DFT results

Task: estimate the DFT-r2SCAN result for the O 1s core level of AuAsO4 (No. 15) (reference: IrO2, in space group 136).
Answer: core-level-to-VBM binding energy difference 529.36 eV, core-electron binding energy shift (ΔCEBE) -0.64 eV, ΔBE (initial-state contribution) -2.20 eV and relaxation contribution to the binding energy shift 1.56 eV

Q: What does DFT-HSE06 give for the O 1s core level of antiferroelectric lead(II) zirconate?
A: The core-level-to-VBM binding energy difference is 526.75 eV.

Task: estimate the DFT-r2SCAN result for the O 1s core level of molybdic anhydride (No. 63) (reference: IrO2, in space group 136).
Answer: core-level-to-VBM binding energy difference 528.40 eV, core-electron binding energy shift (ΔCEBE) -1.60 eV, ΔBE (initial-state contribution) -2.38 eV and relaxation contribution to the binding energy shift 0.78 eV

Task: estimate the DFT-HSE06 result for the O 1s core level of stibioclaudetite (SbAsO3) (No. 14).
Answer: core-level-to-VBM binding energy difference 527.86 eV

Task: estimate the DFT-HSE06 result for the Si 2p3/2 core level of stannite Cu2HgSiTe4 (I-42m).
Answer: core-level-to-VBM binding energy difference 100.34 eV

Q: What does DFT-r2SCAN give for the I 3d core level of ZrS2I2 (No. 12) (reference: PbI2, in space group 164)?
A: The core-level-to-VBM binding energy difference is 617.86 eV, the core-electron binding energy shift (ΔCEBE) is 0.16 eV, the ΔBE (initial-state contribution) is -0.01 eV and the relaxation contribution to the binding energy shift is 0.18 eV.

Q: What does DFT-r2SCAN give for the Ni 2p core level of strontium nickelate (No. 186) (reference: NiAl, in space group 221)?
A: The core-level-to-VBM binding energy difference is 854.81 eV, the core-electron binding energy shift (ΔCEBE) is 2.01 eV, the ΔBE (initial-state contribution) is 1.08 eV and the relaxation contribution to the binding energy shift is 0.93 eV.

Task: estimate the DFT-HSE06 result for the Ag 3d5/2 core level of delafossite silver aluminium oxide (No. 166).
Answer: core-level-to-VBM binding energy difference 365.05 eV